DFT results

compound & space group & functional & result \\
\hline
Al13V & C2/m, #12 & r2SCAN & d_NN(Al–Al) 2.58 Å; shortest V–Al bond length 2.61 Å \\
KInO & C2/m & r2SCAN+rVV10 & shortest In–O bond length 2.21 Å; shortest K–O bond length 2.72 Å \\
Rb3KSb2O5 & Cm & r2SCAN & shortest Sb–O bond length 1.91 Å; shortest K–O bond length 2.63 Å; shortest Rb–O bond length 2.83 Å \\
AgCu3Ge4La2 & P-4m2, #115 & r2SCAN & shortest Cu–Ge bond length 2.42 Å; shortest Ag–Ge bond length 2.58 Å; shortest La–Ge bond length 3.27 Å \\
Hf2IrMn & P4/mmm, #123 & r2SCAN & shortest Hf–Mn bond length 2.72 Å; shortest Hf–Ir bond length 2.82 Å \\
Cs8Au4HCl3 & R-3m & r2SCAN+rVV10 & shortest Cs–H bond length 3.34 Å; shortest Cs–Cl bond length 3.44 Å; shortest Cs–Au bond length 3.54 Å \\
LiV2Br6 & P-31m & r2SCAN+U+rVV10 & shortest V–Br bond length 2.59 Å; shortest Li–Br bond length 2.75 Å \\
CuGaIrNi & Pmmm, #47 & r2SCAN & shortest Ir–Ga bond length 2.56 Å; shortest Ni–Cu bond length 2.56 Å \\